Calculated properties

When Ir1 Mg1 Mn1 Sn1 in F-43m is calculated with r2SCAN meta-GGA, the net moment per formula unit is 4.0 μB. When Np1 S3 Ti1 in Pnma is calculated with r2SCAN meta-GGA, the magnetic moment is 0.00 μB per formula unit. We ran r2SCAN+rVV10 on Rb4 Se4 Zr1 in P42/nmc and found that its net magnetic moment is 0.00 μB per formula unit. We ran r2SCAN meta-GGA on Ti1 V4 W3 in P-4m2 and found that its total magnetic moment is 2.66 μB/formula unit. When C54 titanium disilicide is calculated with r2SCAN meta-GGA, the net magnetic moment is 0.00 μB per formula unit. When B6 Hf3 Ta2 in Cmmm is calculated with r2SCAN meta-GGA, the magnetic moment is 0.00 μB/formula unit. We ran r2SCAN meta-GGA on Al1 Am3 O5 in I4/mcm and found that its total magnetic moment is 20.00 μB/formula unit. When carborundum (SiC) in Imm2 is calculated with DFT (PBE), the total magnetic moment per formula unit is 0.00 μB.